Calculations on GaAlP12N22 in Pm with r2SCAN+rVV10 yield a net magnetic moment μ of 0.00 μB per atom. With r²SCAN, we obtain for Pt6Ge5 in P21/m a bulk resistivity times mean free path along the axis where the product is largest of 63.6 ×10⁻¹⁶ Ω m². With r²SCAN, we obtain for ThRu3Si2 in P6/mmm a theoretical band gap with SOC of 0.00 eV. With r²SCAN, we obtain for Zr6PdGa in Pm-3 a V/N of 20.5 A^3/atom. Calculations on Sr2Pt in C2/m with r2SCAN+rVV10 yield a C_abs/V of a small sphere in water (400–700 nm) of 31 μm²/μm³ and a C_abs/V of a small sphere in water (700–1350 nm) of 9.0 μm²/μm³. With PET-OMat-S (machine-learned potential), we obtain for ScTiAg4 in P4/mmm a c44 of 55.16 GPa and a Poisson's ratio (Voigt–Reuss–Hill average) of 0.350. With r²SCAN, we obtain for MgZn3(CO3)4 in R-3 (at 600 K) a lattice component of thermal conductivity (κl) of 2.7 W/m-K, a lattice thermal conductivity without isotope scattering of 2.8 W/m-K, a polycrystalline lattice thermal conductivity (100 nm grain size) of 2.5 W/m-K, a lattice thermal diffusivity (D_lat) of 0.75 mm²/s, a heat capacity at constant volume (Cv) of 3.66 MJ/(m³ K) and a heat-capacity-weighted phonon–phonon linewidth in per cent of frequency of 4.2. Calculations on N on O's site in tetragonal YOF in P4/nmm with r2SCAN with HSE06 band edges yield an ε(3+/2+) − Ev of 1.33 eV, an Ec − ε(3+/2+) of 5.30 eV, an acceptor ionization energy (0/1-) of 2.32 eV and an Ec − ε(0/1-) of 4.32 eV. With PBE0, we obtain for the Mg–Sc complex (Mg_{Hf}–Sc_{Hf}) in monoclinic HfO2 (remark: the host may rearrange around Mg_Hf–Sc_Hf(+2); the host may rearrange around Mg_Hf–Sc_Hf(+1)) an ε(2+/1+) − Ev of 0.76 eV. Calculations on Mg5Ga2 in Ibam with r²SCAN yield a resistivity temperature coefficient α at 300 K of 0.36 % per K, a ρ(77 K) of 2.7 μΩ·cm, a 8 nm wire resistivity at 300 K along the best of three axes of 32 μΩ·cm, a current-weighted electron mean free path at 300 K of 10 nm, a Drude relaxation time at 300 K of 11 fs and an electronic heat conductivity λe at 300 K by the Wiedemann–Franz–Lorenz law of 44 W/m-K. With BEEF-vdW, we obtain for a (001) slab of LaPd4Sn6 in I-42m (15.0 Å film) a theoretical band gap Eg of 0.00 eV. With PBEsol, we obtain for LiLuF4 in P2/c a polycrystalline transverse sound velocity of 1.986 km/s and a Debye temperature (elastic) of 297.2 K.